Simulation summary

| Crystal | Symmetry | Case | Method | Remark | Result |
|---|---|---|---|---|---|
| Cu1 Ta2 W2 | No. 139 | - | PET-OMat-S (machine-learned potential) | - | lowest optical phonon at the zone centre (negative if imaginary) 93.20 cm⁻¹ |
| Ir1 Mn2 Sn1 | No. 216 | - | DFT (PBEsol) | not the ground state | lowest optical phonon at the zone centre (negative if imaginary) 132.3 cm⁻¹ |
| GaAl4N5 | I4/m | at 8 GPa | DFT (r2SCAN) | - | lowest optical phonon at the zone centre (negative if imaginary) 265.2 cm⁻¹; mean lattice thermal conductivity at 300 K 39.81 W/(m K); lattice thermal conductivity across the c axis at 300 K 40.02 W/(m K); lattice thermal conductivity along the c axis at 300 K 39.40 W/(m K); mean lattice thermal conductivity at 300 K with a single isotope of each element 40.19 W/(m K) |
| WMo3 | Cmmm | - | hybrid DFT (HSE06) | - | lowest optical phonon at the zone centre (negative if imaginary) 107.8 cm⁻¹ |
| F5 Mn1 Na1 Rb1 | No. 47 | - | SevenNet-l3i5 (machine-learned potential) | - | lowest optical phonon at the zone centre (negative if imaginary) -99.87 cm⁻¹ |
| BaRh2GaAs | I4mm | +0.5% biaxial strain in the (100) plane | SevenNet-0 (machine-learned potential) | - | lowest optical phonon at the zone centre (negative if imaginary) 59.04 cm⁻¹ |
| Ga1 Ni1 Ti1 | No. 189 | biaxially strained by +1% in the (10-10) plane, cell otherwise fixed | DFT (PBEsol) | - | lowest optical phonon at the zone centre (negative if imaginary) 126.9 cm⁻¹ |
| N4 Ta1 Y3 | No. 65 | - | DFT (PBEsol) | - | lowest optical phonon at the zone centre (negative if imaginary) 110.0 cm⁻¹; electron-phonon coupling constant λ 0.562; electrons' mean free path at 300 K 7.009 nm |